With r2SCAN meta-GGA, we obtain for Rb4AgF5 (I4) a unit cell volume of 414.0 Å³, a number of formula units Z of 2 and a volume per atom of 20.70 Å³.

Calculations on CaAgO2 (C2/m) with DFT (PBEsol) yield a cell volume (Z = 4) of 210.2 Å³ and a volume per atom of 13.14 Å³.

With PET-OMat-S (machine-learned potential), we obtain for ordered Y2Ga0.5In0.5N3 (C2/m) a unit cell volume (24 atoms) of 330.5 Å³.

With DFT (PBEsol), we obtain for Mn2CoAl3 (P4/mmm) a cell volume V (6 atoms) of 73.44 Å³.

Calculations on CsAgBr2 (Cmcm) with r²SCAN+rVV10 yield a cell volume of 528.6 Å³ and a number of formula units Z of 4.

Calculations on Mg15Mn (P-6m2) with r2SCAN meta-GGA yield a unit cell volume of 352.0 Å³ and a number of formula units Z of 1.

With PET-OMat-S (machine-learned potential), we obtain for NbSiC2 (P3m1) a unit cell volume of 149.4 Å³ and a number of formula units Z of 3.

Calculations on Cd5HgS6 (P3m1) with PET-OMat-S (machine-learned potential) yield a cell volume V of 315.8 Å³, a number of atoms in the cell of 12 and a volume per atom of 26.31 Å³.

Calculations on TlBaScBr6 (P21) with r2SCAN meta-GGA yield a volume of the unit cell of 611.5 Å³ and a number of atoms in the cell of 18.

Calculations on Cs2PbF4 (Aea2) with r2SCAN meta-GGA yield a unit cell volume (28 atoms) of 690.5 Å³.

With PBE+D3(BJ), we obtain for GaAlCO (P3m1) a cell volume of 47.95 Å³ and a number of formula units Z of 1.

Calculations on Nb2WMo2 (R-3m) with PET-OMat-S (machine-learned potential) yield a unit cell volume (hexagonal axes, 15 atoms) of 251.7 Å³.

Calculations on Rb2NpCl4F2 (C2/m) with r²SCAN+rVV10 yield a cell volume (Z = 2) of 470.7 Å³ and a volume per atom of 26.15 Å³.

Calculations on Li8AsCl5 (P-6m2) with r²SCAN+rVV10 yield a unit cell volume of 263.1 Å³, a number of formula units Z of 1 and a volume per atom of 18.79 Å³.

Calculations on CoIn3 (P42/mnm) with PET-OMat-S (machine-learned potential) yield a volume of the unit cell of 338.9 Å³ and a number of formula units Z of 4.

With r²SCAN+rVV10, we obtain for BaPb5 (P6/mmm) a unit-cell volume of 194.9 Å³ and a number of formula units Z of 1.

Calculations on In3PTe2 (I4/mmm) with DFT (PBEsol) yield a unit cell volume of 312.7 Å³ and a number of atoms in the cell of 12.

With r²SCAN+rVV10, we obtain for AgBi7Ge8Te20 (P1) a conventional cell volume of 1099 Å³ and a number of atoms in the cell of 36.

With SevenNet-l3i5 (machine-learned potential), we obtain for cubic Cs3AlF6 a volume of the conventional unit cell (Z = 4) of 837.0 Å³.

With r²SCAN+rVV10, we obtain for Ti4MoCo3 (P4/mmm) a unit cell volume of 107.9 Å³ and a number of formula units Z of 1.

With DFT (PBEsol), we obtain for KCuO (I4/mmm) a cell volume V (24 atoms) of 456.5 Å³ and a volume per atom of 19.02 Å³.

With SevenNet-l3i5 (machine-learned potential), we obtain for Ca3As2O8 (R-3m) a unit cell volume (hexagonal axes) of 512.6 Å³ and a number of atoms in the cell of 39.

Calculations on YTiO3 (R3c) with DFT (PBE) yield a volume of the conventional unit cell (hexagonal axes) of 365.7 Å³ and a number of atoms in the cell of 30.

With HISS, we obtain for RhGaS (Pmn21) a volume of the unit cell (Z = 2) of 95.74 Å³ and a volume per atom of 15.96 Å³.